Simulation summary

| Formula | Symmetry | Theory | Remark | Intrinsic electrical conductivity divided by the relaxation time at 600 K [×10¹⁸ per Ω m s] | Intrinsic electrical conductivity divided by the relaxation time at 900 K [×10¹⁸ per Ω m s] |
|---|---|---|---|---|---|
| CuAu2InO6 | C2/c | r2SCAN + spin-orbit coupling | The undoped crystal's own electrons and holes change the coefficient by 10 μV/K or more up to 10¹⁹ per cm³ at 600 K and up to 10²⁰ at 900 K, and the second set's often at heavier doping and lower temperature too. Those values, of which some even have their sign reversed, hang on the gap, and on giving electrons and holes the same relaxation time. r2SCAN usually makes a gap too narrow. HSE06 gives these bands a gap of 1.81 eV; The holes are so heavy that they may hop rather than move in bands, which the calculation assumes | 0.017 | 0.24 |